When CuTeSeCl [P2$_1$/c, #14] is calculated with r²SCAN+rVV10 shifted to the HSE06 gap, the theoretical absorption edge offset above E$_g$ is 0.19 eV, the direct absorption edge (α = 10 μm⁻¹) is 2.22 eV, the absorption coefficient at 589 nm from direct transitions is 4.2 per μm and the ideal solar conversion efficiency of a 0.5 micron thick PV cell without phonon-assisted absorption is 21.4 %.